Computed values

Q: What does r²SCAN give for Sr₅Si₂N₆ (C2/c)?
A: The B0 is 90 GPa.

Q: What does r²SCAN give for PrPtSb (P6₃mc)?
A: The B0 is 96 GPa.